DFT results

Task: estimate the r²SCAN result for hexagonal Zr<sub>5</sub>GeBi<sub>3</sub> in P6<sub>3</sub>/mcm.
Answer: DOS at the Fermi level (SOC included) 0.57 per eV per atom